TaON (I41md), at 300 K by r2SCAN → lattice thermal conductivity 13 W/(m K), isotopically pure lattice thermal conductivity 13 W/(m K), lattice thermal conductivity in 100 nm grains 7.3 W/(m K), lattice thermal diffusivity 5.5 mm²/s, isochoric heat capacity 2.33 MJ/(m³ K), heat capacity weighted anharmonic linewidth percent of frequency 2.3
orthorhombic calcium metatantalate, 600 K by r2SCAN → lattice thermal conductivity (a) 2.4 W/(m K), lattice thermal conductivity (b) 5.0 W/(m K), lattice thermal conductivity (c) 2.1 W/(m K)
Tb2GeB2O8 (#60), 300 K by r2SCAN → lattice thermal conductivity (a) 7.0 W/(m K), lattice thermal conductivity (b) 6.7 W/(m K), lattice thermal conductivity (c) 4.3 W/(m K)
Bi4O7 (#2), 300 K by r2SCAN → lattice thermal conductivity 1.1 W/(m K), isotopically pure lattice thermal conductivity 1.1 W/(m K), lattice thermal conductivity in 100 nm grains 1.0 W/(m K), lattice thermal diffusivity 0.48 mm²/s, isochoric heat capacity 2.25 MJ/(m³ K), heat capacity weighted anharmonic linewidth percent of frequency 6.3
La2MgS4 (#62), 600 K by r2SCAN+rVV10 → lattice thermal conductivity 1.3 W/(m K), isotopically pure lattice thermal conductivity 1.3 W/(m K), lattice thermal conductivity in 100 nm grains 1.0 W/(m K), lattice thermal diffusivity 0.90 mm²/s, isochoric heat capacity 1.45 MJ/(m³ K), heat capacity weighted anharmonic linewidth percent of frequency 4.3
GePO3F (P21/c), at 300 K by r2SCAN+rVV10 → lattice thermal conductivity 1.7 W/(m K), isotopically pure lattice thermal conductivity 1.7 W/(m K), lattice thermal conductivity in 100 nm grains 1.5 W/(m K), lattice thermal diffusivity 0.86 mm²/s, isochoric heat capacity 2.02 MJ/(m³ K), heat capacity weighted anharmonic linewidth percent of frequency 3.3
lithium zinc germanate (#31), 600 K by r2SCAN → lattice thermal conductivity 7.6 W/(m K), isotopically pure lattice thermal conductivity 7.7 W/(m K), lattice thermal conductivity in 100 nm grains 5.4 W/(m K), lattice thermal diffusivity 2.1 mm²/s, isochoric heat capacity 3.53 MJ/(m³ K), heat capacity weighted anharmonic linewidth percent of frequency 2.6
MnZr(AsO4)2 (#119), 300 K by r2SCAN+U → lattice thermal conductivity (a) 6.4 W/(m K), lattice thermal conductivity (b) 6.4 W/(m K), lattice thermal conductivity (c) 7.9 W/(m K)
bridgmanite (MgSiO3) (Pnma), at 600 K by r2SCAN → lattice thermal conductivity 7.7 W/(m K), isotopically pure lattice thermal conductivity 7.7 W/(m K), lattice thermal conductivity in 100 nm grains 6.4 W/(m K), lattice thermal diffusivity 1.7 mm²/s, isochoric heat capacity 4.50 MJ/(m³ K), heat capacity weighted anharmonic linewidth percent of frequency 2.9
Cu2ScInO4 (P-3m1), at 600 K by r2SCAN → lattice thermal conductivity 10 W/(m K), isotopically pure lattice thermal conductivity 10 W/(m K), lattice thermal conductivity in 100 nm grains 6.3 W/(m K), lattice thermal diffusivity 3.4 mm²/s, isochoric heat capacity 2.94 MJ/(m³ K), heat capacity weighted anharmonic linewidth percent of frequency 3.0
RhBr3 (C2/m), at 300 K by r2SCAN+rVV10 → lattice thermal conductivity 5.3 W/(m K), isotopically pure lattice thermal conductivity 5.4 W/(m K), lattice thermal conductivity in 100 nm grains 3.4 W/(m K), lattice thermal diffusivity 3.5 mm²/s, isochoric heat capacity 1.52 MJ/(m³ K), heat capacity weighted anharmonic linewidth percent of frequency 0.78
Y3ScO6 (#206), 300 K by r2SCAN → lattice thermal conductivity 8.9 W/(m K), isotopically pure lattice thermal conductivity 8.9 W/(m K), lattice thermal conductivity in 100 nm grains 5.2 W/(m K), lattice thermal diffusivity 3.8 mm²/s, isochoric heat capacity 2.34 MJ/(m³ K), heat capacity weighted anharmonic linewidth percent of frequency 1.7